Simulation summary

| Formula | Symmetry | System | Theory | Remark | Result |
|---|---|---|---|---|---|
| orthorhombic Au2SnS3 | Cmc21, No. 36 | - | r2SCAN+rVV10 shifted to the HSE06 gap | - | n_∞ 2.60; ε_∞ 6.78; index of refraction n for 589 nm light 2.84; birefringence in the long-wavelength limit 0.241; birefringence (λ = 589 nm) 0.226; E_onset (direct absorption, α = 1/μm) 2.51 eV |
| tetragonal HfRhAuZn | I-4m2, No. 119 | - | r²SCAN | - | η_Q(Hf) 0.00; EFG tensor eigenvalue V_zz for Rh -5.95 ×10²¹ V/m²; η_Q(Rh) 0.00 |
| orthorhombic Mg3Ir2Si3 | Pnma, No. 62 | - | r²SCAN | - | average Bader volume per Mg atom 6.2 Å^3; average Bader volume per Ir atom 32.4 Å^3; average Bader volume per Si atom 17.5 Å^3 |
| monoclinic CsCuZrBr6 | C2, No. 5 | - | r2SCAN+rVV10 | - | modulus of the copper nuclear quadrupole coupling e²Qq/h 12.8 MHz; highest pure quadrupole resonance frequency of copper 6.86 MHz; EFG tensor eigenvalue V_zz for Zr -4.51 ×10²¹ V/m²; η_Q(Zr) 0.73; modulus of the zirconium nuclear quadrupole coupling e²Qq/h 19.2 MHz; highest pure quadrupole resonance frequency of zirconium 5.31 MHz |
| LaFeWO6 | Pc | - | r2SCAN+U | - | incompressibility 171 GPa |
| cubic TiPd7 | Fm-3m, No. 225 | biaxial ε_∥ = +3%, (001) plane | GGA-PBEsol | without LO-TO splitting | highest optical phonon frequency at Γ 234 cm^-1 |
| monoclinic CsAgAu2Se2 | C2/m, No. 12 | - | r2SCAN+rVV10 | - | effective mass of electrons 0.39 m0 |
| hexagonal K2Ni12As7 | P-6, No. 174 | - | r²SCAN | - | K 3p orbital occupancy per atom 6.0; K 3p-band center vs. E_F (occupied states) -14.14 eV; Ni 3d orbital occupancy per atom 8.9; Ni 3d-band center vs. E_F (occupied states) -2.05 eV; As 4s orbital occupancy per atom 1.7; As 4s-band center vs. E_F (occupied states) -12.15 eV |